Calculated properties

TM predicts that Fe5Co2 (C2/m) has a magnetic moment per formula unit of 16.17 μB. PBE+U predicts that K₆Mn₂O₅ (P4₂/mnm) has a magnetic moment per formula unit of 0.00 μB.